{"compound": "MnCr2Se3S", "space_group": "Cm", "method": "r²SCAN", "Mn a-axis RMS displacement at 298 K [Å]": 0.090, "Mn rms displacement from equilibrium along b, ⟨u_b²⟩^(1/2), at 298 K [Å]": 0.107, "u_rms of Mn along c at 298 K [Å]": 0.110, "Cr a-axis RMS displacement at 298 K [Å]": 0.081, "Cr rms displacement from equilibrium along b, ⟨u_b²⟩^(1/2), at 298 K [Å]": 0.075, "u_rms of Cr along c at 298 K [Å]": 0.075}
{"compound": "cotunnite-type calcium hydride", "method": "r²SCAN", "Ca a-axis RMS displacement at 298 K [Å]": 0.090, "Ca rms displacement from equilibrium along b, ⟨u_b²⟩^(1/2), at 298 K [Å]": 0.090, "u_rms of Ca along c at 298 K [Å]": 0.092, "H a-axis RMS displacement at 298 K [Å]": 0.158, "H rms displacement from equilibrium along b, ⟨u_b²⟩^(1/2), at 298 K [Å]": 0.158, "u_rms of H along c at 298 K [Å]": 0.154}